InSe3 [P1, no. 1] / r2SCAN+rVV10 / average on-site IFC (In): 129 N/m / average on-site IFC (Se): 107 N/m
Cd2SnS4 [I-4, no. 82] / r2SCAN+rVV10 / electric field gradient (EFG) V_zz at tin nuclei: -1.21 ×10²¹ V/m² / EFG asymmetry parameter η at the Sn site: 0.00 / electric field gradient (EFG) V_zz at sulfur nuclei: 10.7 ×10²¹ V/m² / EFG asymmetry parameter η at the S site: 0.59 / magnitude of the S quadrupole coupling constant: 17.9 MHz / highest-frequency S NQR line: 9.47 MHz
Na2CuF4 [P21/c, no. 14], under biaxial strain of +2.4% in the (010) plane, other dimensions fixed / HSE06 hybrid DFT / magnetic moment per atom: 0.14 Bohr magnetons per atom
Cs2LiNpCl6 [Fm-3m, no. 225] / r2SCAN+U / magnetic moment per atom: 0.40 Bohr magnetons per atom
KTl2PuF6 [C2/m, no. 12] / r2SCAN meta-GGA / m(Pu): 4.34 Bohr magnetons
NaAcOCl2 [P4/nmm, no. 129] / r2SCAN meta-GGA / 6d-projected electron count per Ac site in the occupied bands: 1.1 / VBM-referenced center of mass of the occupied Ac 6d partial DOS: -1.87 eV / 5f-projected electron count per Ac site in the occupied bands: 0.4 / VBM-referenced center of mass of the occupied Ac 5f partial DOS: -1.28 eV / 2p-projected electron count per O site in the occupied bands: 4.7 / VBM-referenced center of mass of the occupied O 2p partial DOS: -0.92 eV
WAl5 [R-3c, no. 167] / r2SCAN meta-GGA / R(450 nm): 53 % / R(550 nm): 52 % / R(633 nm): 57 % / R(650 nm): 57 %
SmPuN2Br [P21/m] / r2SCAN meta-GGA / electron DOS effective mass: 11 m_e / electron effective density of states (Nc) at 300 K: 9.3e+20 cm⁻³ / gap to the next-higher conduction band in the same spin channel: 0.01 eV / hole eff. mass: 3.6 m_e / DOS effective mass m*_DOS (holes): 5.8 m_e / effective valence band density of states (300 K): 3.5e+20 cm⁻³